Formula, Theory, Bader charge of Pd [e]
half-Heusler ZrPdPb, r2SCAN, -1.28